{"compound": "ScZrAu₂", "space_group": "No. 123", "method": "r2SCAN", "electric field gradient (EFG) V_zz at scandium nuclei [×10²¹ V/m²]": 0.84, "quadrupole asymmetry parameter for scandium": 0.00, "size of the Sc NMR quadrupolar coupling C_Q [MHz]": 4.45, "highest Sc NQR frequency [MHz]": 0.954, "electric field gradient (EFG) V_zz at zirconium nuclei [×10²¹ V/m²]": 1.26, "quadrupole asymmetry parameter for zirconium": 0.00}